Crystal  Space group  Functional  Result
KCoNpS3  P21/m  r²SCAN  density of states at the Fermi level 0.19 per eV per atom
ordered Mg0.5Cd0.5GeP2  I-4  HSE06 with spin-orbit coupling where it matters, averaged at 300 K, over all directions  avg. m_h* at the HSE06 level 0.49 m_0